strontium iron iridium oxide SrFeIrO6 (space group P312) / Meep, on r2SCAN with the gap of HSE06 / extinction ratio of the wire-grid polariser at a wavelength of 365 nm: 12.9 dB / WGP transmission T (λ = 365 nm): 73 %